With DFT-r2SCAN, we obtain for Cu2InBS4 in I-4 a pressure coefficient dν/dP of the highest optical mode at Γ of 8.43 cm⁻¹ per GPa, a −∂ln ω/∂ln V of the highest-frequency phonon at Γ of 1.33, a pressure coefficient of the highest-frequency Raman mode of 8.43 cm⁻¹ per GPa, a lowest mode Grüneisen parameter among Γ-point phonons above 50 cm⁻¹ of 0.43, a hydrostatic bulk modulus of 92 GPa and a highest zone-centre vibrational wavenumber excluding the longitudinal-optical (LO) shift of 583 1/cm.